Calculated properties

## Ag₃Sn (I4/mmm)
PBEsol + SOC results
ωp: 6.9 eV
r.m.s. band velocity at the Fermi level: 1.00 ×10⁶ m/s
logarithmic average phonon frequency ω_log: 9.0 meV
λ-weighted rms phonon frequency √⟨ω²⟩: 11 meV
electron-phonon coupling constant λ times mean square phonon energy: 42 meV²
phonon energy at which the cumulative electron-phonon coupling λ(ω) reaches half its total: 9.4 meV

## Co₅NbSc₄ (P4/mmm)
DFT-HSE06 results
remark: doubtful: it includes the strain energy of another functional's geometry
formation energy: -0.43 eV per atom

## CaNaPaS₄ (Imma)
r²SCAN+rVV10 results
zz component of the Na electric-field-gradient tensor in its principal axis system: -0.25 ×10²¹ V/m²
sodium electric field gradient (EFG) asymmetry parameter: 0.47
magnitude of the Na quadrupole coupling constant: 0.630 MHz
max. NQR freq. (Na): 0.327 MHz
zz component of the Ca electric-field-gradient tensor in its principal axis system: 1.49 ×10²¹ V/m²
calcium electric field gradient (EFG) asymmetry parameter: 0.78

## Bi₂S₅Sn₂ (Pnma), Hᵢ
r²SCAN+rVV10, against HSE06's band edges results
donor energy level below the bottom of the conduction band: 0.33 eV
acceptor ionization energy: 0.97 eV
deepest defect energy level (above the VBM or below the CBM, whichever is closer): 0.33 eV
ΔE_form(H_i, q = +1, EF = E_VBM) for a H₂ gas reservoir: 0.22 eV

## RaFe2F7 (P-1)
r²SCAN+U results
avg. Bader charge (Ra): 1.80 e
avg. Bader charge (Fe): 1.86 e
avg. Bader charge (F): -0.79 e

## B₂BaCuO₅ (C2)
RPBE results
μ_spin(Cu): 0.60 μB

## (10-10) Cd₅Se₆Zn surface (P31m), 6.4 Å thick film
DFT-r2SCAN results
mean distance to the closest neighbouring atom: 2.548 Å
film thickness (nucleus to nucleus): 4.675 Å
shortest interatomic contact: 2.453 Å

## BPH4 (Amm2)
r²SCAN+rVV10 results
mean atomic volume: 10.0 Å³/atom